Computed values

Crystal; Space group; Functional; Result
Cl₆InLi₂Na; R3, rhombohedral; CAM-B3LYP; "cell volume (hexagonal axes) 671.4 Å³; number of formula units Z 3"
GeSi3; C2/m; GFN1-xTB (tight binding); "cell volume (16 atoms) 359.9 Å³; volume per atom 22.49 Å³"